DFT results

r2SCAN meta-GGA run on AlMoN₃Zr [I4mm, #107] finished: unit-cell volume (Z = 2) = 123.1 Å³, volume per atom = 10.26 Å³
MACE-MPA-0 (machine-learned potential) run on TiGe2O6 [C222] finished: unit-cell volume = 324.7 Å³, number of formula units Z = 2, volume per atom = 18.04 Å³
PET-OMAD-S (machine-learned potential) run on Al3SbTe2 [Immm] finished: unit-cell volume = 283.1 Å³, number of formula units Z = 2
r2SCAN+rVV10 run on HfNa₂Te₃ [C2/m, #12] finished: unit-cell volume = 700.8 Å³, number of formula units Z = 4
r2SCAN+D3(BJ) run on AlGa₄N₆Sc [Cm, #8] finished: unit-cell volume = 277.9 Å³, number of formula units Z = 2, volume per atom = 11.58 Å³
r2SCAN+rVV10 run on La6SnSb [Fm-3m] finished: unit-cell volume (32 atoms) = 994.9 Å³
GFN1-xTB (tight binding) run on rock-salt silver iodide finished: unit-cell volume = 231.4 Å³, number of formula units Z = 4
r2SCAN+D4 run on AgTe5 [Cmcm] finished: unit-cell volume (Z = 4) = 707.3 Å³
PET-OMat-S (machine-learned potential) run on MgBe2SeS2 [Cc] finished: unit-cell volume = 433.2 Å³, number of atoms in the cell = 24
r2SCAN meta-GGA run on Cd₃K₆O [C2/m, #12] finished: unit-cell volume = 773.9 Å³, number of atoms in the cell = 20
MACE-MPA-0 (machine-learned potential) run on Fe5CoPd4 [Cmmm] finished: unit-cell volume (Z = 2) = 270.8 Å³
SCAN+rVV10 run on NaTe₂Tl [P6̄m2, #187] finished: unit-cell volume (4 atoms) = 138.9 Å³
DFT-LDA run on K₂Na₂SSe [P4mm, #99] finished: unit-cell volume = 151.5 Å³, number of atoms in the cell = 6
DFT (PBEsol) run on NbP4 [C2/c] finished: unit-cell volume (20 atoms) = 339.9 Å³
HSE06 hybrid DFT run on SrSnC [P4/nmm] finished: unit-cell volume = 139.5 Å³, number of atoms in the cell = 6
PET-MAD-S 1.6+D3(BJ) (machine-learned potential) run on MgPbSSe [P6̄m2, #187] finished: unit-cell volume (8 atoms) = 185.2 Å³, volume per atom = 23.15 Å³
MACE-MPA-0+D3(BJ) (machine-learned potential) run on Bi₂MgO₆ [P4₂/mnm, #136] finished: unit-cell volume (18 atoms) = 235.0 Å³, volume per atom = 13.06 Å³
DFT (PBEsol) run on Al₃CoRu₂ [P3̄m1, #164] finished: unit-cell volume = 75.63 Å³, number of atoms in the cell = 6
optB88-vdW run on tetragonal CsO2 [I4/mmm] finished: unit-cell volume (6 atoms) = 135.5 Å³, volume per atom = 22.58 Å³
r2SCAN meta-GGA run on CuHg₂InS₄ [I4̄2m, #121] finished: unit-cell volume = 376.2 Å³, number of atoms in the cell = 16, volume per atom = 23.51 Å³
PET-OMat-S+D3(BJ) (machine-learned potential) run on TlGaSeTe [P-6m2] finished: unit-cell volume = 242.7 Å³, number of formula units Z = 2
DFT-LDA run on Cl₂Cu₂Se [Pmmm, #47] finished: unit-cell volume = 107.4 Å³, number of formula units Z = 1
DFT (PBEsol) run on AgCu₃Ru₂ [Amm2, #38] finished: unit-cell volume = 157.9 Å³, number of atoms in the cell = 12
HSE06+D3 run on Cl₆Cu₂Zr [P3̄, #147] finished: unit-cell volume = 201.8 Å³, number of atoms in the cell = 9, volume per atom = 22.42 Å³